DFT results

- Ca6Zn2Al (Immm): DFT (r2SCAN) volume 30.9 Å³ per atom